- TiRuOsGe (F-43m): r²SCAN Ge 4s orbital occupancy per atom 1.3, occupied Ge 4s band center relative to the valence band maximum -10.88 eV, Ge 4p orbital occupancy per atom 2.8, occupied Ge 4p band center relative to the valence band maximum -5.50 eV
- Mn<sub>2</sub>WGe (I4/mmm): r²SCAN Mn 3d orbital occupancy per atom 5.7, occupied Mn 3d band centre relative to E<sub>F</sub> -3.07 eV, W 5d orbital occupancy per atom 5.3, occupied W 5d band centre relative to E<sub>F</sub> -2.89 eV, Ge 4s orbital occupancy per atom 1.4, occupied Ge 4s band centre relative to E<sub>F</sub> -10.27 eV
- CaLa<sub>2</sub>MgIr (P4/mmm): r²SCAN volume 33 Å^3/atom
- Na<sub>2</sub>LiLaCl<sub>6</sub> (R3): r²SCAN+rVV10 shifted to the HSE06 gap refractive index perpendicular to the c axis at 589 nm 1.68, index of refraction for c-polarized light (589 nm) 1.67
- Na2Ge3P3 (C2/m), Si on P's site, site 4i at 0.37 0 0.44, in the growth that favours it most: r²SCAN with HSE06 band edges (remark: further charges may be stable) E<sub>form</sub> at the VBM (q = -1) 1.73 eV
- Ca<sub>6</sub>Se<sub>5</sub> (C2/m): r²SCAN+rVV10 shifted to the HSE06 gap computed absorption edge offset above E<sub>g</sub> 0.23 eV, E<sub>onset</sub> (direct absorption, α = 10/μm) 1.59 eV, direct absorption coefficient at 589 nm 20 per μm, ideal solar cell efficiency for a 0.5 μm thick absorber with direct absorption only 24.0 %
- V3O4F2 (Pmn21): r²SCAN+U hull distance 16 meV/atom, density 4.46 g/cc
- Sc2ZrCu3 (Cmmm): r²SCAN average volume of scandium atoms by Bader partitioning 11.6 Å^3, average volume of zirconium atoms by Bader partitioning 15.9 Å^3, average volume of copper atoms by Bader partitioning 21.2 Å^3